{"compound": "I41/amd HfSiO4(100) on P42/mnm TiO2(110)", "method": "r²SCAN+rVV10", "work per unit area to separate the interface into two free surfaces [J/m2]": 0.747, "shortest interfacial contact distance [Å]": 2.09, "interface dipole Δ [eV]": -0.490}
{"compound": "scandium nitride (100) [Fm-3m]/cadmium selenide (10-10) [P6₃mc] junction", "method": "r²SCAN+rVV10", "work per unit area to separate the interface into two free surfaces [J/m2]": 0.603, "shortest interfacial contact distance [Å]": 2.38, "interface dipole Δ [eV]": -1.67}